Computed values

BaCaPt2Zn2 (P-3m1)
functional: r²SCAN
⟨V_Bader⟩(Ba): 27.2 Å^3
⟨V_Bader⟩(Ca): 13.1 Å^3
⟨V_Bader⟩(Pt): 31.2 Å^3
⟨V_Bader⟩(Zn): 17.9 Å^3

HfPdCuZn (F-43m)
functional: r²SCAN
⟨V_Bader⟩(Hf): 13.2 Å^3
⟨V_Bader⟩(Pd): 19.6 Å^3
⟨V_Bader⟩(Cu): 15.0 Å^3
⟨V_Bader⟩(Zn): 13.5 Å^3

CaNiSn2 (Cmcm)
functional: r²SCAN
⟨V_Bader⟩(Ca): 14.4 Å^3
⟨V_Bader⟩(Ni): 17.3 Å^3
⟨V_Bader⟩(Sn): 27.5 Å^3

Ta2V3C4 (C2/m)
functional: r²SCAN
⟨V_Bader⟩(Ta): 13.7 Å^3
⟨V_Bader⟩(V): 8.3 Å^3
⟨V_Bader⟩(C): 10.8 Å^3

Ti2Cr2AlC3 MAX phase
functional: r²SCAN
⟨V_Bader⟩(Ti): 7.7 Å^3
⟨V_Bader⟩(Cr): 11.2 Å^3
⟨V_Bader⟩(Al): 16.1 Å^3
⟨V_Bader⟩(C): 11.4 Å^3

Fe3Pd4Cu (P4/mmm)
functional: r²SCAN
⟨V_Bader⟩(Fe): 11.0 Å^3
⟨V_Bader⟩(Pd): 16.1 Å^3
⟨V_Bader⟩(Cu): 11.2 Å^3

Sr6AlSb2 (P-62m)
functional: r2SCAN+rVV10
⟨V_Bader⟩(Sr): 24.9 Å^3
⟨V_Bader⟩(Al): 65.8 Å^3
⟨V_Bader⟩(Sb): 60.6 Å^3

Ag3AuF12 (P-1)
functional: r²SCAN
⟨V_Bader⟩(Ag): 14.4 Å^3
⟨V_Bader⟩(Au): 11.5 Å^3
⟨V_Bader⟩(F): 14.6 Å^3

Co2Ir (Cm)
functional: r²SCAN
⟨V_Bader⟩(Co): 10.4 Å^3
⟨V_Bader⟩(Ir): 15.7 Å^3

C16H10Br2O3 (P-1)
functional: r2SCAN+rVV10
⟨V_Bader⟩(C): 10.2 Å^3
⟨V_Bader⟩(H): 6.5 Å^3
⟨V_Bader⟩(O): 16.6 Å^3
⟨V_Bader⟩(Br): 36.1 Å^3

Au4SnSb2 (C2/c)
functional: r²SCAN
⟨V_Bader⟩(Au): 22.0 Å^3
⟨V_Bader⟩(Sn): 19.5 Å^3
⟨V_Bader⟩(Sb): 23.9 Å^3

C12H11ClN4O (P-1)
functional: r2SCAN+rVV10
⟨V_Bader⟩(C): 9.1 Å^3
⟨V_Bader⟩(H): 5.8 Å^3
⟨V_Bader⟩(O): 17.2 Å^3
⟨V_Bader⟩(N): 15.3 Å^3
⟨V_Bader⟩(Cl): 28.2 Å^3

Y2Cu3Sn6 (I4mm)
functional: r²SCAN
⟨V_Bader⟩(Y): 17.0 Å^3
⟨V_Bader⟩(Cu): 16.7 Å^3
⟨V_Bader⟩(Sn): 27.1 Å^3

AgP2O6 (Cmcm)
functional: r²SCAN
⟨V_Bader⟩(Ag): 15.5 Å^3
⟨V_Bader⟩(P): 2.8 Å^3
⟨V_Bader⟩(O): 14.8 Å^3

Zr2CuZn (P4/mmm)
functional: r²SCAN
⟨V_Bader⟩(Zr): 16.4 Å^3
⟨V_Bader⟩(Cu): 18.8 Å^3
⟨V_Bader⟩(Zn): 19.6 Å^3

LaScAg (P4/nmm)
functional: r²SCAN
⟨V_Bader⟩(La): 29.3 Å^3
⟨V_Bader⟩(Sc): 14.0 Å^3
⟨V_Bader⟩(Ag): 38.3 Å^3

HfPdPtIn (F-43m)
functional: r²SCAN
⟨V_Bader⟩(Hf): 13.0 Å^3
⟨V_Bader⟩(Pd): 18.8 Å^3
⟨V_Bader⟩(Pt): 22.7 Å^3
⟨V_Bader⟩(In): 16.1 Å^3

TiOs3Be8 (P3m1)
functional: r²SCAN
⟨V_Bader⟩(Ti): 8.8 Å^3
⟨V_Bader⟩(Os): 25.9 Å^3
⟨V_Bader⟩(Be): 2.5 Å^3

Fr2GeTe3O12 (R-3m)
functional: r²SCAN
⟨V_Bader⟩(Fr): 34.4 Å^3
⟨V_Bader⟩(Ge): 6.0 Å^3
⟨V_Bader⟩(Te): 8.4 Å^3
⟨V_Bader⟩(O): 13.1 Å^3

BaYAuTe2Se (Cmcm)
functional: r2SCAN+rVV10
⟨V_Bader⟩(Ba): 27.2 Å^3
⟨V_Bader⟩(Y): 15.9 Å^3
⟨V_Bader⟩(Au): 25.2 Å^3
⟨V_Bader⟩(Te): 39.8 Å^3
⟨V_Bader⟩(Se): 29.7 Å^3

Tl2AgPaS4 (P2/m)
functional: r2SCAN+rVV10
⟨V_Bader⟩(Tl): 28.3 Å^3
⟨V_Bader⟩(Ag): 18.6 Å^3
⟨V_Bader⟩(Pa): 18.9 Å^3
⟨V_Bader⟩(S): 25.7 Å^3

C34H22N4O8 (P-1)
functional: r2SCAN+rVV10
⟨V_Bader⟩(C): 9.4 Å^3
⟨V_Bader⟩(H): 5.0 Å^3
⟨V_Bader⟩(O): 16.9 Å^3
⟨V_Bader⟩(N): 14.2 Å^3

C16H16 (P21/c)
functional: r2SCAN+rVV10
⟨V_Bader⟩(C): 9.4 Å^3
⟨V_Bader⟩(H): 6.8 Å^3

Na2TlBr5 (Cmcm)
functional: r2SCAN+rVV10
⟨V_Bader⟩(Na): 10.0 Å^3
⟨V_Bader⟩(Tl): 20.0 Å^3
⟨V_Bader⟩(Br): 41.4 Å^3